Simulation summary

Calculations on PtRu5Al6 [Cmmm, orthorhombic] with r2SCAN yield a unit cell volume (24 atoms) of 320.3 Å³.
Calculations on Sc3AlN2 [P63/mmc] with r²SCAN+rVV10 yield a unit cell volume of 173.3 Å³ and a number of formula units Z of 2.